{"formula": "V2O3", "sg": "C2/c", "xc": "r2SCAN+U", "remark": "not an altermagnet", "current spin polarization along the optimal direction [%]": 0.00, "max. AM spin splitting [eV]": 0.00, "mean altermagnetic spin-splitting energy ⟨ΔE⟩ [eV]": 0.000}
{"formula": "WNiO4", "sg": "I4_1md", "xc": "r2SCAN+U", "remark": "not an altermagnet", "current spin polarization along the optimal direction [%]": 0.00, "max. AM spin splitting [eV]": 0.00, "mean altermagnetic spin-splitting energy ⟨ΔE⟩ [eV]": 0.000}